La₄AsPCl₄ (space group C2/m) / r2SCAN+D3(BJ) / unit-cell volume (20 atoms): 579.8 Å³ / volume per atom: 28.99 Å³
TaCu₃Po₃Se (space group R3m) / DFT-r2SCAN / unit-cell volume (hexagonal axes, 24 atoms): 646.6 Å³